First-principles data

1. triclinic MoV₂SiO₆ (P1), evaluated at temperature T = 300 K: r2SCAN+U third-order force as a percentage of the second-order force for classical thermal displacements 14, percent of heat-carrying phonon scattering due to four-phonon processes 2, 100 × κ_C/(κ_P + κ_C) 2
2. orthorhombic Al₂SrSe₄ (Cccm), evaluated at temperature T = 300 K: r2SCAN+rVV10 third-order force as a percentage of the second-order force for classical thermal displacements 17, percent of heat-carrying phonon scattering due to four-phonon processes 7, 100 × κ_C/(κ_P + κ_C) 5
3. Mg2Si2As3P (C2), at 600 K: DFT (r2SCAN) third-order force as a percentage of the second-order force for classical thermal displacements 24, percent of heat-carrying phonon scattering due to four-phonon processes 14, 100 × κ_C/(κ_P + κ_C) 1
4. tetragonal In₂AgAsS₂ (I-4m2), evaluated at temperature T = 300 K: r2SCAN+rVV10 third-order force as a percentage of the second-order force for classical thermal displacements 22, percent of heat-carrying phonon scattering due to four-phonon processes 37, 100 × κ_C/(κ_P + κ_C) 7